Calculated properties

Calculations on NbWPtCu (Pmm2, orthorhombic) with r2SCAN+D3(BJ)-ATM yield a cell volume V of 59.81 Å³ and a number of atoms in the cell of 4.
Calculations on BeSO4 (F-43m) with MACE-MPA-0 (machine-learned potential) yield a cell volume V of 360.2 Å³ and a number of formula units Z of 4.
Calculations on Hf4AlGaS (P-1, triclinic) with DFT-r2SCAN yield a cell volume V of 263.2 Å³, a number of atoms in the cell of 14 and a volume per atom of 18.80 Å³.
With DFT-r2SCAN, we obtain for CuAuAgIn2 (P3m1, trigonal) a cell volume V (Z = 1) of 97.77 Å³.
Calculations on RhCuAl2 (C2/m, monoclinic) with DFT-PBEsol yield a cell volume V of 107.9 Å³ and a number of formula units Z of 2.
Calculations on Li2MnSiO4 (P1, triclinic) with r2SCAN+U yield a cell volume V of 169.4 Å³, a number of formula units Z of 2 and a volume per atom of 10.59 Å³.
Calculations on HfSiO4 (P21/c, monoclinic) with SevenNet-l3i5+D3(BJ) (machine-learned potential) yield a cell volume V (Z = 2) of 119.6 Å³ and a volume per atom of 9.967 Å³.
With DFT-PBEsol, we obtain for BaNbMnSb2 (I-4m2, tetragonal) a cell volume V of 255.2 Å³ and a number of formula units Z of 2.